Task: estimate the r2SCAN+U result for Ca2NpVO6 [P21/c].
Answer: energy above hull 87 meV/atom and density 6.09 g/cm³

Task: estimate the r2SCAN+rVV10 result for CsSb4O6Cl [P6/mmm].
Answer: energy above hull 76 meV/atom, cohesive energy 4.05 eV/atom, density 4.59 g/cm³ and formation energy with spin-orbit coupling -1.512 eV/atom

Task: estimate the r2SCAN+rVV10 result for C5H8NO8PSr2 [P-1].
Answer: energy above hull 146 meV/atom, cohesive energy 5.02 eV/atom and density 2.61 g/cm³

Task: estimate the r2SCAN+U result for NaNpGeO5 [C2/c].
Answer: energy above hull 50 meV/atom and density 5.88 g/cm³

Q: What does r2SCAN+rVV10 give for NaY2US6 [R3]?
A: The energy above hull is 64 meV/atom, the cohesive energy is 5.39 eV/atom, the density is 4.17 g/cm³ and the formation energy with spin-orbit coupling is -1.969 eV/atom.

Q: What does r2SCAN+rVV10 give for Cs2ZnSiTe4 [Fddd]?
A: The energy above hull is 34 meV/atom, the cohesive energy is 3.01 eV/atom, the density is 4.56 g/cm³ and the formation energy with spin-orbit coupling is -0.749 eV/atom.

Task: estimate the r2SCAN+U result for TlFe3F9 [Amm2].
Answer: energy above hull 6 meV/atom, density 4.64 g/cm³ and formation energy with spin-orbit coupling -2.507 eV/atom

Task: estimate the r2SCAN result for VAsO4 [P21/c].
Answer: energy above hull 164 meV/atom, cohesive energy 4.96 eV/atom and density 4.53 g/cm³

Q: What does r2SCAN+U give for Tl3MgNi2F9 [P-3m1]?
A: The energy above hull is 2 meV/atom, the density is 7.51 g/cm³ and the formation energy with spin-orbit coupling is -2.437 eV/atom.

Q: What does r2SCAN+rVV10 give for Tl2LaYS4 [P2/m]?
A: The energy above hull is 17 meV/atom, the cohesive energy is 4.92 eV/atom, the density is 5.81 g/cm³ and the formation energy with spin-orbit coupling is -1.687 eV/atom.

Q: What does r2SCAN give for La4FeOS6 [P63mc]?
A: The energy above hull is 32 meV/atom, the cohesive energy is 5.78 eV/atom and the density is 5.12 g/cm³.

Q: What does r2SCAN+rVV10 give for C10H11NTe [P-1]?
A: The energy above hull is 292 meV/atom, the cohesive energy is 4.67 eV/atom, the density is 1.90 g/cm³ and the formation energy with spin-orbit coupling is 0.117 eV/atom.